DFT results

When Al$_3$AsSb$_2$ (space group P-3m1) is calculated with r2SCAN, the unit cell volume is 130.0 Å³ and the number of atoms in the cell is 6. When the lead germanide PbGe$_5$ (space group P2$_1$/m) is calculated with PBEsol, the unit cell volume is 307.1 Å³ and the number of atoms in the cell is 12.